DFT results

At the PBEsol level, YNiZn$_{3}$ (P2$_{1}$/m) shows a volume of the conventional unit cell (10 atoms) of 163.4 Å³ and a volume per atom of 16.34 Å³.